formula, case, functional, remark, result
monoclinic hafnium oxide, Li_i-V_Hf associate, hybrid DFT (HSE06), the host may rearrange around v_Hf–Li_i(+1), defect magnetic moment μ in the q = +1 state 0 μ_B
sapphire (alumina), Hf_Al-C_Al associate, hybrid DFT (HSE06), C_Al–Hf_Al(-4) can rearrange into a lower defect; C_Al–Hf_Al(-4) has rearranged away from the named sites; the host may rearrange around C_Al–Hf_Al(-4); C_Al–Hf_Al(-4) may not be converged, defect magnetic moment μ in the q = -4 state 0 μ_B